DFT results

CuAu-I-type MnPd, ε_[110] = -0.75%, uniaxial / TM / density of states within about 0.4 eV of the Fermi level 0.513 states/eV per atom / largest spin moment on one atom 3.887 μB / energy relative to the unstrained cell 0.467 meV/atom / uniaxial stress, positive in tension -1.197 GPa; vs experimental value: unstrained MnPd (CuAuI type, P4/mmm): ordered moment 4.4 μB (for Mn, 298 K, neutron diffraction)